formula & space group & method & c-axis hole effective mass [m_0] & hole effective mass along a* [m_0] & m$_h$* along b [m_0] \\
\hline
Cs$_3$GaSe$_3$ & P2$_1$/c, no. 14 & r²SCAN+rVV10 & 2.7 & 22 & 29 \\